- Na3MoN3 in No. 9: r²SCAN conventional cell volume (28 atoms) 432.6 Å³, volume per atom 15.45 Å³
- W23Rh48Ir in Pm: r²SCAN conventional cell volume (72 atoms) 1027 Å³
- Sr3Si2O7 in No. 139: GGA-PBEsol conventional cell volume (24 atoms) 263.5 Å³, volume per atom 10.98 Å³
- Li3CeBi2 in P-3m1: HISS conventional cell volume 144.7 Å³, number of atoms in the cell 6
- ZrZn2Ga3 in No. 65: r²SCAN conventional cell volume (Z = 2) 194.6 Å³
- CaTl2Pb in P3121: r²SCAN conventional cell volume (12 atoms) 343.9 Å³, volume per atom 28.66 Å³
- NaZnP in No. 194: HSE06 conventional cell volume (Z = 2) 121.7 Å³
- Ga4SbP3 in No. 215: PET-MAD-S 1.6 (machine-learned potential) conventional cell volume 177.9 Å³, number of atoms in the cell 8
- Cs2NaFeF6 in No. 225: optB88-vdW conventional cell volume (40 atoms) 663.2 Å³
- Be(BF4)F in P31c: r²SCAN conventional cell volume (42 atoms) 648.5 Å³
- TiSnO4 in I41md: GGA-PBEsol conventional cell volume 271.5 Å³, number of atoms in the cell 24
- GeSnC in No. 109: HSE06 conventional cell volume (12 atoms) 219.0 Å³, volume per atom 18.25 Å³
- MgSn5Se6 in No. 12: SOGGA conventional cell volume (Z = 2) 603.7 Å³
- BaAg2SiSe2S2 in No. 42: optB88-vdW conventional cell volume (Z = 4) 810.2 Å³
- Mg2OsH6 in Fm-3m: r²SCAN conventional cell volume 293.4 Å³, number of formula units Z 4
- KLiAgVTe4 in No. 82: r2SCAN+SOC conventional cell volume 527.1 Å³, number of atoms in the cell 16
- Si3GeSn2 in P3m1: PET-MAD-S 1.6 (machine-learned potential) conventional cell volume 152.0 Å³, number of formula units Z 1
- V3Rh2Pt in No. 123: r2SCAN+SOC conventional cell volume (Z = 1) 81.56 Å³
- Mg3(AsO4)2 in No. 64: r²SCAN conventional cell volume 557.4 Å³, number of atoms in the cell 52
- Al2SiO5 in No. 9: r2SCAN0 conventional cell volume (128 atoms) 1153 Å³, volume per atom 9.010 Å³
- Cr2B3 in Cmcm: r²SCAN conventional cell volume 159.2 Å³, number of atoms in the cell 20, volume per atom 7.960 Å³
- InGaPAs in No. 156: PET-OMAD-S (machine-learned potential) conventional cell volume 96.30 Å³, number of formula units Z 1
- paraelectric LiNbO3: rev-vdW-DF2 conventional cell volume (hexagonal axes, Z = 6) 326.9 Å³, volume per atom 10.90 Å³
- BaSrI4 in No. 166: GGA-PBEsol conventional cell volume (hexagonal axes) 775.9 Å³, number of formula units Z 3, volume per atom 43.11 Å³
- half-Heusler TiPtGe in F-43m: mBEEF conventional cell volume (Z = 4) 206.7 Å³
- ScPdGa in No. 194: SevenNet-l3i5 (machine-learned potential) conventional cell volume 104.9 Å³, number of formula units Z 2
- WMo3N4 in No. 186: GGA-PBE conventional cell volume (16 atoms) 162.9 Å³, volume per atom 10.18 Å³
- CaMg14Co in P-6m2: r²SCAN conventional cell volume (16 atoms) 363.0 Å³
- UGa3 in No. 123: GGA-PBEsol (remark: not the ground state) conventional cell volume (4 atoms) 73.60 Å³
- La4AuAg2Ga in No. 166: GGA-PBEsol conventional cell volume (hexagonal axes, Z = 3) 624.2 Å³, volume per atom 26.01 Å³
- PdPt3As8 in No. 148: PET-OMAD-S (machine-learned potential) conventional cell volume (hexagonal axes) 645.3 Å³, number of formula units Z 3
- NbVB in No. 139: r2SCAN+D3(BJ) conventional cell volume (Z = 4) 142.4 Å³, volume per atom 11.86 Å³